Computed values

BiFeO4 (Cmmm)
functional: r2SCAN+U
C44: 89.5 GPa
C55: 76.9 GPa
C66: 35.0 GPa

strontium arsenide SrAs2 (Pnma)
functional: r2SCAN+rVV10
theoretical band gap E_g: 0.00 eV

copper manganese titanium sulfide CuMnTiS4 (Imma)
functional: HSE06 hybrid DFT
theoretical energy gap for one spin direction: 0.55 eV

Ti2Ni2AlBi (I-42d), N on Bi's site
functional: r2SCAN with HSE06 band edges
(0/-1) level relative to the valence band maximum: 0.41 eV
(0/-1) level's depth below the conduction band minimum: 0.25 eV